Simulation summary

Crystal	Space group	Case	Functional	Remark	Result
RuBeSi	I4mm	temperature: 300, grain: 20	r2SCAN	without scattering by electrons	lattice thermal conductivity in its best direction at 300 K by the Boltzmann equation in r2SCAN 26.94 W/(m K); mean lattice thermal conductivity with one isotope of each element at 300 K by the Boltzmann equation in r2SCAN 28.40 W/(m K); lattice thermal conductivity along a at 300 K by the Boltzmann equation in r2SCAN 26.94 W/(m K); lattice thermal conductivity along b at 300 K by the Boltzmann equation in r2SCAN 26.94 W/(m K); lattice thermal conductivity along c at 300 K by the Boltzmann equation in r2SCAN 23.95 W/(m K)
Cs$_3$K$_2$SnP$_3$	P2$_1$/c	temperature: 300	r2SCAN+rVV10	-	lattice thermal conductivity in its best direction at 300 K by the Boltzmann equation in r2SCAN 0.49 W/(m K); mean lattice thermal conductivity with one isotope of each element at 300 K by the Boltzmann equation in r2SCAN 0.45 W/(m K); share of the heat-carrying phonons' scattering that is by four-phonon collisions at 300 K by the Boltzmann equation in r2SCAN 12.1 %; free path beyond which half of the heat is carried at 300 K by the Boltzmann equation in r2SCAN 21.1 nm; lattice thermal conductivity along a at 300 K by the Boltzmann equation in r2SCAN 0.49 W/(m K); lattice thermal conductivity along b at 300 K by the Boltzmann equation in r2SCAN 0.42 W/(m K)
BaHf(BO$_3$)$_2$	R-3	temperature: 300	r2SCAN	-	lattice thermal conductivity in its best direction at 300 K by the Boltzmann equation in r2SCAN 2.72 W/(m K); mean lattice thermal conductivity with one isotope of each element at 300 K by the Boltzmann equation in r2SCAN 2.27 W/(m K); share of the heat-carrying phonons' scattering that is by four-phonon collisions at 300 K by the Boltzmann equation in r2SCAN 31.7 %; free path beyond which half of the heat is carried at 300 K by the Boltzmann equation in r2SCAN 5.8 nm; lattice thermal conductivity along a at 300 K by the Boltzmann equation in r2SCAN 2.72 W/(m K); lattice thermal conductivity along b at 300 K by the Boltzmann equation in r2SCAN 2.72 W/(m K)
AlSi$_2$P	R3m	temperature: 300, grain: 20	r2SCAN+rVV10	-	lattice thermal conductivity in its best direction at 300 K by the Boltzmann equation in r2SCAN 94.94 W/(m K); mean lattice thermal conductivity with one isotope of each element at 300 K by the Boltzmann equation in r2SCAN 91.56 W/(m K); share of the heat-carrying phonons' scattering that is by four-phonon collisions at 300 K by the Boltzmann equation in r2SCAN 8.2 %; free path beyond which half of the heat is carried at 300 K by the Boltzmann equation in r2SCAN 245.6 nm; lattice thermal conductivity along a at 300 K by the Boltzmann equation in r2SCAN 94.94 W/(m K); lattice thermal conductivity along b at 300 K by the Boltzmann equation in r2SCAN 94.94 W/(m K)
Na$_3$Zn$_2$SbO$_6$	C2/m	-	r2SCAN	-	lattice thermal conductivity in its best direction at 300 K by the Boltzmann equation in r2SCAN 5.72 W/(m K)
ZrS2	P-3m1	-	r2SCAN+rVV10	-	lattice thermal conductivity in its best direction at 300 K by the Boltzmann equation in r2SCAN 16.70 W/(m K)
germanium disulfide (GeS$_2$)	P6$_3$mc	-	r2SCAN+rVV10	-	lattice thermal conductivity in its best direction at 300 K by the Boltzmann equation in r2SCAN 13.08 W/(m K)
ordered ZnTe$_{0.8}$S$_{0.2}$	Imm2	-	r2SCAN+rVV10	-	lattice thermal conductivity in its best direction at 300 K by the Boltzmann equation in r2SCAN 10.12 W/(m K)
InAsSe	Pnma	-	r2SCAN+rVV10	-	lattice thermal conductivity in its best direction at 300 K by the Boltzmann equation in r2SCAN 10.93 W/(m K)
chalcopyrite zinc tin phosphide	I-42d	-	r2SCAN	-	lattice thermal conductivity in its best direction at 300 K by the Boltzmann equation in r2SCAN 38.88 W/(m K)
CuAu$_3$Ga$_2$Al$_2$Te$_8$	P2	-	r2SCAN	-	lattice thermal conductivity in its best direction at 300 K by the Boltzmann equation in r2SCAN 0.42 W/(m K)
ordered Mg$_{0.25}$Cd$_{0.5}$Zn$_{0.25}$Sb	Pc	temperature: 300	r2SCAN	-	lattice thermal conductivity in its best direction at 300 K by the Boltzmann equation in r2SCAN 1.39 W/(m K); mean lattice thermal conductivity with one isotope of each element at 300 K by the Boltzmann equation in r2SCAN 1.21 W/(m K); share of the heat-carrying phonons' scattering that is by four-phonon collisions at 300 K by the Boltzmann equation in r2SCAN 10.2 %; free path beyond which half of the heat is carried at 300 K by the Boltzmann equation in r2SCAN 85.5 nm; lattice thermal conductivity along a at 300 K by the Boltzmann equation in r2SCAN 1.12 W/(m K); lattice thermal conductivity along b at 300 K by the Boltzmann equation in r2SCAN 1.17 W/(m K)
ZnGaPS	R3m	-	r2SCAN	-	lattice thermal conductivity in its best direction at 300 K by the Boltzmann equation in r2SCAN 33.02 W/(m K); rise in the lattice thermal conductivity in r2SCAN at 300 K with one isotope of each element 4.56 %
ordered In$_{0.5}$Al$_{0.5}$F$_3$	R-3	temperature: 300	r2SCAN	-	lattice thermal conductivity in its best direction at 300 K by the Boltzmann equation in r2SCAN 7.75 W/(m K); mean lattice thermal conductivity with one isotope of each element at 300 K by the Boltzmann equation in r2SCAN 6.15 W/(m K); share of the heat-carrying phonons' scattering that is by four-phonon collisions at 300 K by the Boltzmann equation in r2SCAN 10.4 %; free path beyond which half of the heat is carried at 300 K by the Boltzmann equation in r2SCAN 28.5 nm; lattice thermal conductivity along a at 300 K by the Boltzmann equation in r2SCAN 5.35 W/(m K); lattice thermal conductivity along b at 300 K by the Boltzmann equation in r2SCAN 5.35 W/(m K)
CaSn$_4$Te$_5$	R-3m	temperature: 300	r2SCAN+rVV10	-	lattice thermal conductivity in its best direction at 300 K by the Boltzmann equation in r2SCAN 1.14 W/(m K); mean lattice thermal conductivity with one isotope of each element at 300 K by the Boltzmann equation in r2SCAN 1.09 W/(m K); share of the heat-carrying phonons' scattering that is by four-phonon collisions at 300 K by the Boltzmann equation in r2SCAN 23.8 %; free path beyond which half of the heat is carried at 300 K by the Boltzmann equation in r2SCAN 3.7 nm; lattice thermal conductivity along a at 300 K by the Boltzmann equation in r2SCAN 1.14 W/(m K); lattice thermal conductivity along b at 300 K by the Boltzmann equation in r2SCAN 1.14 W/(m K)
MgCo2O4	Fd-3m	-	r2SCAN	-	lattice thermal conductivity in its best direction at 300 K by the Boltzmann equation in r2SCAN 63.96 W/(m K)